Crystal, Symmetry, Theory, Result
Li6BaCd2O6, R-3, DFT-PBEsol, volume of the unit cell (hexagonal axes) 501.3 Å³; number of formula units Z 3
CdZnTe2, R3m, LAK, "volume of the unit cell (hexagonal axes, 12 atoms) 404.1 Å³"
ordered GaAs0.5Sb0.5, "P3m1, No. 156", DFT-PBEsol, unit cell volume (4 atoms) 102.4 Å³
GeIn2O6Zn, "R-3, No. 148", DFT-PBE, "unit-cell volume (hexagonal axes, 30 atoms) 348.5 Å³"
CSSc2, "P63/mmc, No. 194", DFT (r2SCAN), volume of the conventional unit cell (8 atoms) 122.8 Å³
Rb2Ba2AsSb, P4mm, DFT (r2SCAN), unit cell volume 286.1 Å³; number of atoms in the cell 6
AlBrO, "Pmmn, No. 59", HSE06+D3(BJ), conventional cell volume (6 atoms) 95.73 Å³
Ag2Bi2O2SSe, P4mm, r2SCAN+D3(BJ), volume of the unit cell (8 atoms) 145.0 Å³
AgAu2Ga2La, "P-3m1, No. 164", DFT (r2SCAN), cell volume 123.8 Å³; number of formula units Z 1; volume per atom 20.63 Å³
CuPt-type AlInP2, -, MACE-MPA-0 (machine-learned potential), unit cell volume (hexagonal axes) 282.6 Å³; number of formula units Z 3; volume per atom 23.55 Å³
NiSe5Ta2, "C2/c, No. 15", r2SCAN+rVV10, conventional cell volume (32 atoms) 709.1 Å³; volume per atom 22.16 Å³
As3Ga5PSb, "Imm2, No. 44", DFT (r2SCAN), volume of the conventional unit cell 467.2 Å³; number of formula units Z 2